DFT results

We ran r2SCAN on rhombohedral lanthanum oxide fluoride (space group R-3m) (temperature: 600 K) and found that its phononic part of the thermal conductivity is 3.5 W m⁻¹ K⁻¹, its lattice thermal conductivity κ_pure of isotopically pure material is 3.5 W m⁻¹ K⁻¹, its lattice thermal conductivity at a grain size of 100 nm is 2.8 W m⁻¹ K⁻¹, its thermal diffusivity due to phonons is 1.4 mm²/s, its ρc_v is 2.50 MJ/(m³ K) and its heat-capacity-weighted anharmonic linewidth-to-frequency ratio in percent is 5.1.
We ran HSE06 on In2C3N6 (space group C2/m) and found that its average In-site bond length (7 nearest neighbors) is 2.366 Å.
We ran r2SCAN on KTlGeO4 (space group P21/m) and found that its heat of formation is -1.46 eV atom⁻¹.
We ran r2SCAN on InZnAgF6 (space group P-31c) (temperature: 300 K) and found that its median mean free path Λ of thermal energy carriers is 5.8 nm, its median group velocity of heat-carrying phonons is 1.5 km s⁻¹ and its median lifetime of heat-carrying phonons is 3.6 ps.
We ran r2SCAN on interstitial Cu in amorphous Y2O3 (mean over sites) (remark: the same calculation in HSE06 failed its lab check; a learned potential made the glass) and found that its trap level Et − Ev (3+/2+) is 0.12 eV, its trap level Et − Ev (2+/+) is 1.03 eV, its trap level Et − Ev (+/0) is 3.54 eV, its trap level Et − Ev (0/-) is 2.94 eV and its trap level Et − Ev (+/-) is 3.24 eV.
We ran r2SCAN on PdSnAs (space group P21/c) and found that its Bader partial charge averaged over Pd sites is -0.44 e, its Bader partial charge averaged over Sn sites is 0.68 e and its Bader partial charge averaged over As sites is -0.24 e.
We ran r2SCAN+rVV10 on PdTe2(0001) on Na3Sb(0001) (remark: this method failed a lab check: work of separation) and found that its work per unit area to separate the interface into two free surfaces is 0.55 J/m².
We ran r2SCAN+rVV10 on InSrTlCl6 (space group P-31c) and found that its energy separation between the two highest valence bands is 0.36 eV.
We ran r2SCAN+rVV10 on Bi2SiO5(110) on YScO3(100) and found that its work per unit area to separate the interface into two free surfaces is 1.46 J/m², its shortest nearest-neighbour distance across the interface is 2.08 Å and its interface dipole potential is -0.68 eV.
When Mo2ScO6 (space group P2_1) is calculated with r2SCAN+U, the calculated Eg^dir is 1.11 eV.
When W2Sn2S7Se (space group Cm) is calculated with r2SCAN, the cell length a is 12.92 Å, the b is 6.877 Å and the c is 7.581 Å.
When Fe13Si2 (space group P-1) is calculated with r2SCAN, the Bader volume averaged over Fe sites is 11.2 Å3 and the Bader volume averaged over Si sites is 13.6 Å3.
We ran r2SCAN on Pd3ZrSi3 (space group Cmcm) and found that its bulk elastic modulus is 161 GPa.
When Zr2TiNi4P4 (space group Pm) is calculated with r2SCAN, the electric field gradient Vzz at Ti is 1.32 ×10²¹ V/m², the (Vxx − Vyy)/Vzz at the Ti site is 0.75, the magnitude of e²qQ/h at the Ti site is 7.86 MHz and the highest-frequency Ti NQR line is 1.58 MHz.
We ran LDA on Ga2TeSe (space group P-3m1) (at 4 gigapascals) and found that its cell volume per atom is 23.9 Å3/atom.
We ran r2SCAN on Au2Cu9Ni (space group P-1) and found that its Drude plasma frequency is 6.44 eV, its vF,rms is 8.50 ×10⁵ m/s, its product of resistivity and mean free path is 10.5 ×10⁻¹⁶ Ω m², its ωp,min is 6.11 eV, its ħω_p (max) is 6.89 eV and its ρλ product along the best axis is 9.25 ×10⁻¹⁶ Ω m².
When Ni4Si (space group I4/m) is calculated with r2SCAN, the Bader partial charge averaged over Ni sites is -0.10 e and the Bader partial charge averaged over Si sites is 0.40 e.
We ran r2SCAN on the (010) surface of Sr2TmTaO6 (space group P21/c) (ending in O over O and SrO) and found that its surface formation energy is 1.37 J/m².
We ran r2SCAN on VIrBe4 (space group P63mc) and found that its maximum local moment m_max is 1.41 Bohr magnetons, its magnetization is 0.36 T, its abs(P(EF)) is 46 % and its FM stabilisation energy against the most favourable competing order is 33 meV per magnetic atom.
When AgPt6B3 (space group Cm) is calculated with r2SCAN, the ε2^inter(0.5 eV) is 88, the ε2^inter(0.75 eV) is 75, the ε2^inter(1 eV) is 47, the ε2^inter(1.25 eV) is 34, the ε2^inter(1.5 eV) is 30 and the ε2^inter(2 eV) is 21.
When F-43m CuCl(110) on Ia-3 Lu2O3(110) is calculated with r2SCAN+rVV10 with HSE06 band edges, the valence band offset of CuCl with respect to Lu2O3 is 2.24 eV and the conduction band offset of CuCl with respect to Lu2O3 is -1.12 eV.
When Sr2La6Cu3TiO16 (space group Cmmm) is calculated with r2SCAN+U, the electric field gradient Vzz at Sr is 3.60 ×10²¹ V/m², the (Vxx − Vyy)/Vzz at the Sr site is 0.56, the magnitude of e²qQ/h at the Sr site is 26.6 MHz, the highest-frequency Sr NQR line is 4.31 MHz, the electric field gradient Vzz at Ti is 5.85 ×10²¹ V/m² and the (Vxx − Vyy)/Vzz at the Ti site is 0.16.
We ran r2SCAN+D4 on Al2In2PAs3 (space group P-4m2) ((110) biaxial strain, ε = -1%) and found that its cell volume per atom is 24.4 Å3/atom.
We ran r2SCAN+rVV10 on Sn2SiSe6 (space group C2/c) and found that its heat of formation is -0.38 eV atom⁻¹.
When Ti2Pd2InAl (space group P-6m2) is calculated with r2SCAN, the d ln μ/d ln V of the magnetic moment μ is 2.99 and the modulus of hydrostatic compression is 134 GPa.
We ran HSE06 on Tl2ZnSnTe4 (space group I-42m) and found that its calculated Eg^dir is 0.85 eV.
When Ag2CeTeO6 (space group R-3) is calculated with r2SCAN, the Te 5s electron count per atom (filled states) is 0.7, the Te 5s-band center vs. VBM (occupied states) is -9.59 eV, the Te 5p electron count per atom (filled states) is 1.2, the Te 5p-band center vs. VBM (occupied states) is -5.80 eV, the O 2p electron count per atom (filled states) is 4.9 and the O 2p-band center vs. VBM (occupied states) is -2.88 eV.
When GeSi2O6 (space group C2) is calculated with r2SCAN, the clamped-ion dielectric permittivity ε(∞) is 2.55, the minimum optical phonon frequency at q = 0 is 132 cm⁻¹ and the maximum phonon frequency ω_max at Γ (with NAC) is 1193 cm⁻¹.
We ran r2SCAN+rVV10 on Tl2PtBrCl3 (space group Amm2) and found that its E above hull is 44 meV per atom, its atomization energy per atom is 3.22 eV atom⁻¹, its theoretical density is 6.18 g/cm3 and its SOC-corrected formation energy is -0.837 eV atom⁻¹.
When an Ir_Si center in elemental silicon is calculated with r2SCAN with HSE06 band edges, the zero-phonon line (ZPL) for electron capture at q = +1 is 0.60 eV, the relaxation energy E_rel (electron capture, initial charge +1) is 0.17 eV, the mean phonon energy Eph for capture of an electron by the +1 charge state is 35 meV, the S (Huang–Rhys, lower bound) for e⁻ capture at q = +1 is 4.8, the classical electron capture barrier ΔEb (initial charge +1) is 0.29 eV and the free-to-bound emission peak (radiative electron capture, initial q = +1) is 0.44 eV.
We ran a dielectric-dependent hybrid+SOC on the BaxSr1−xHfO3 (x = 0.5)/BaSnxGe1−xO3 (x = 0.75) interface on a (001) Ba0.5Sr0.5HfO3 substrate and found that its valence band offset of Ba0.5Sr0.5HfO3 with respect to BaSn0.75Ge0.25O3 is -0.201 eV, its calculated Eg(Ba0.5Sr0.5HfO3) is 6.000 eV and its calculated Eg(BaSn0.75Ge0.25O3) is 2.258 eV.
We ran HSE06 on InScRb2O4 (space group P-3m1) and found that its calculated Eg^dir is 4.23 eV, its calculated band gap including spin-orbit coupling is 4.22 eV, its theoretical density is 5.45 g/cm3 and its energy relative to competing phases is 11 meV per atom.